Simulation summary

Q: What does PBEsol give for TiRuGe [P4/nmm]?
A: The unit cell volume (6 atoms) is 94.34 Å³.